r2SCAN meta-GGA gives orthorhombic intermetallic TaCoRuRh (Pmmm) a log moment slope with log volume of 2.42 and a hydrostatic bulk modulus of 247 GPa.
r2SCAN meta-GGA predicts that Sc2In (P63/mmc) has a log moment slope with log volume of 0.23 and a hydrostatic bulk modulus of 70.5 GPa.
r2SCAN meta-GGA gives rhombohedral intermetallic Sr3YIr8 (R3m) a log moment slope with log volume of 2.04 and a hydrostatic bulk modulus of 171 GPa.
r2SCAN meta-GGA gives orthorhombic intermetallic Mg5MnAu6 (Immm) a log moment slope with log volume of 0.24 and a hydrostatic bulk modulus of 95.5 GPa.